First-principles data

Crystal  Symmetry  Theory  Electron effective mass [electron masses]
Ca2AsAt  R-3m  r²SCAN+rVV10  0.47